First-principles data

compound & space group & method & bare conduction-electron plasma energy Ep [eV] & smallest principal value of unscreened ħω_p [eV] & lowest plasmon energy [eV] & spectral width of the transmission window above the plasmon [eV] & solar energy absorption of an opaque layer [%] & daylight transmittance of a 10 nm film [%] \\
\hline
La2Pd5Pt & Pbam & r2SCAN & 4.35 & 4.17 & 1.05 & 0.47 & 53 & 18 \\